DFT results

Compound	Space group	System	Method	Remark	Result
ScRhPdSn	F-43m	-	r²SCAN	-	imaginary dielectric function ε_2 (interband only) at 3 eV 15; imaginary dielectric function ε_2 (interband only) at 5 eV 12
W2Mn3Ge	P63/mmc	-	r²SCAN	-	formation energy 0.03 eV per atom
Sn5AsTe4	I4/mmm	-	r2SCAN+rVV10	-	abs. cross section per particle volume (small sphere in water, 400–700 nm) 8.3 μm²/μm³; abs. cross section per particle volume (small sphere in water, 700–1350 nm) 1.4 μm²/μm³
ZrMoS2Te2	P-6m2, no. 187	-	PBEsol+DMFT	-	largest local d moment surviving at long times in the paramagnet 0.086 Bohr magnetons; highest instantaneous on-site magnetic moment of the d electrons 1.745 Bohr magnetons; mass enhancement factor 1.019
CaBe2P2	P-3m1	at 600 K	r²SCAN	-	lattice component of thermal conductivity (κ_l) 10 W/(m·K); κ_L (isotopically pure) 10 W/(m·K); κ_lat (grain size 100 nm) 8.2 W/(m·K); lattice component of thermal diffusivity 4.2 mm²/s; isochoric heat capacity Cv 2.45 MJ/(m³ K); anharmonic phonon linewidth as a percentage of phonon frequency (weighted by heat capacity) 1.8
ErNiGe3	Cmmm	-	r²SCAN	-	L* (CIELAB colour) 79; CIELAB red-green coordinate a* 0.00; CIELAB b* 4; colour coordinate C* (CIELAB) 4
ZrSiO4	I41/amd, no. 141	Si vacancy	HSE	v_Si(0) can rearrange into a lower defect; the host may rearrange around v_Si(0); v_Si can rearrange into a lower defect	spin magnetic moment in the 0 charge state 2 Bohr magnetons
yttrium magnesium nitride Y3MgN	Cmmm, no. 65	-	r²SCAN	-	worst-axis ρ_0λ 82.9 ×10⁻¹⁶ Ω m²
C4H10Se	P21, no. 4	at p = 1 GPa	r2SCAN+D3(BJ)	-	volume per atom 8.5 Å3/atom
ErCl3	C2/m	-	r2SCAN+rVV10	-	c_v at 298 K 0.343 J g⁻¹ K⁻¹
V(SH)S	P21/m	-	r2SCAN+rVV10	-	H quadrupolar coupling constant C_Q (absolute value) 0.123 MHz; highest zero-field quadrupole resonance frequency of the H nuclei 0.093 MHz
strontium bismuth protactinium oxide SrBiPaO2	I4mm, no. 107	-	r²SCAN	-	convex hull distance ΔE_hull 0.0 meV/atom; E_coh per atom 5.94 eV per atom; mass per unit volume 8.82 g/cc; DFT+SOC formation energy -2.735 eV per atom